DFT results

DFT-PBEsol predicts that tetragonal RuPb₂ (I4/mcm, No. 140) (at a pressure of 4.5 GPa) has a density of states within about 0.2 eV of the Fermi level of 0.834 states/eV per atom.
DFT-HSE06 predicts that tetragonal ZrTiTa₂Si₂ (P4mm, No. 99) has a density of states within about 0.2 eV of the Fermi level of 0.344 states/eV per atom.
DFT-r2SCAN gives orthorhombic HfNb₂Mo (Immm, No. 71) (in the TiNb₂Mo lattice) a density of states within about 0.2 eV of the Fermi level of 1.002 states/eV per atom and a mean Fermi velocity of 4.569 10⁵ m/s.
DFT-PBEsol predicts that tetragonal TaTiNbMo₅ (I4mm, No. 107) has a density of states within about 0.2 eV of the Fermi level of 0.635 states/eV per atom.
WC predicts that Sr2Ga2Bi (Cmmm) has a density of states within about 0.2 eV of the Fermi level of 0.557 states/eV per atom.
DFT-r2SCAN gives tetragonal TaAu (P4/nmm, No. 129) (in the TaPt lattice) a density of states within about 0.2 eV of the Fermi level of 0.936 states/eV per atom and a mean Fermi velocity of 3.070 10⁵ m/s.
DFT-PBEsol predicts that orthorhombic Nb₅Ni (Cmmm, No. 65) (ε_[001] = +1%, uniaxial) has a density of states within about 0.2 eV of the Fermi level of 0.991 states/eV per atom, an energy relative to the unstrained cell of 0.791 meV/atom and a uniaxial stress, positive in tension of 1.750 GPa.
TM predicts that monoclinic Y₄Co₂InGa₃ (Cm, No. 8) (ε_[010] = +1.5%, uniaxial) has a density of states within about 0.2 eV of the Fermi level of 0.914 states/eV per atom.
SCAN predicts that Zr5TaSi4 (P4/m) (+2.4% biaxial strain in the (001) plane) has a density of states within about 0.2 eV of the Fermi level of 0.626 states/eV per atom.
DFT-PBEsol predicts that monoclinic HfNi₃Si₄ (Pm, No. 6) (biaxial ε∥ = -1.5%, (010) plane) has a density of states within about 0.2 eV of the Fermi level of 0.392 states/eV per atom, an energy relative to the unstrained cell of 5.010 meV/atom and a mean in-plane stress, positive in tension of -3.939 GPa.
r²SCAN+D3(BJ) gives hexagonal YPd₂Al (P6₃/mmc, No. 194) ((0001)-plane biaxial strain: +2%, cell clamped out of plane) a density of states within about 0.2 eV of the Fermi level of 0.548 states/eV per atom, an energy relative to the unstrained cell of 12.20 meV/atom and a mean in-plane stress, positive in tension of 5.135 GPa.
PBEsol+SOC gives Fe2Pd (Fd-3m) a density of states within about 0.2 eV of the Fermi level of 0.747 states/eV per atom, a largest spin moment on one atom of 2.240 μB and a largest orbital moment on one atom, in size of 0.034 μB.
MS-PBEl gives the (110) surface of Ta5Ru (P4/mmm) (4.5 Å film) a density of states within about 0.2 eV of the Fermi level of 1.266 states/eV per atom.
DFT-r2SCAN predicts that AgCu4NiAl2 (Pm) has a density of states within about 0.2 eV of the Fermi level of 0.338 states/eV per atom.
r²SCAN+SOC predicts that the (101) surface of MgZr2Ir3 (P4/mmm) (12.4 Å film) has a density of states within about 0.2 eV of the Fermi level of 0.470 states/eV per atom.
DFT-r2SCAN gives cubic Mn₂CoSn (F-43m, No. 216) a density of states within about 0.2 eV of the Fermi level of 0.227 states/eV per atom, a mean Fermi velocity of 7.611 10⁵ m/s, a spin polarisation near the Fermi level of 44.60 % and a largest spin moment on one atom of 3.921 μB.